[r2SCAN] K2PdSe2 in Cmc2_1: unit cell volume (Z = 4) = 558.8 Å³, volume per atom = 27.94 Å³
[PET-OMAD-S+D3(BJ) (machine-learned potential)] SnGe5N8 in Pm: unit cell volume = 178.5 Å³, number of formula units Z = 1, volume per atom = 12.75 Å³
[r2SCAN] InCu3O2 in Cmme: unit-cell volume = 362.5 Å³, number of formula units Z = 4
[HSE06] ordered Zr0.25Ti0.75Si in Cm: cell volume (16 atoms) = 245.9 Å³
[GFN1-xTB (tight binding)] Al7P4As3 in R3m: cell volume (hexagonal axes, 42 atoms) = 901.0 Å³
[r2SCAN] Al5O6(BO3) in Cmc2_1: conventional cell volume = 655.2 Å³, number of atoms in the cell = 60
[r2SCAN] Ra4TeSeF4 in Cmmm: unit cell volume = 560.9 Å³, number of atoms in the cell = 20
[HSE06] Rb2Ta2WTeO12 in C2/m: volume of the conventional unit cell = 547.2 Å³, number of formula units Z = 2
[Stillinger-Weber (force field)] Cd7HgS8 in Cm: conventional cell volume = 795.9 Å³, number of formula units Z = 2, volume per atom = 24.87 Å³
[GFN1-xTB (tight binding)] Pb3CdTe4 in C2/m: unit-cell volume = 477.4 Å³, number of formula units Z = 2
[r²SCAN+U+rVV10] TlCuRhCl6 in C2: unit cell volume = 460.8 Å³, number of atoms in the cell = 18
[PBEsol] AlInPO5 in P1: volume of the unit cell (Z = 2) = 183.9 Å³